1. YCuSe2 [P2/m]: r2SCAN with HSE06 band edges p-type limit of E_F − E_V 0.31 eV, n-type doping limit below the CBM 0.75 eV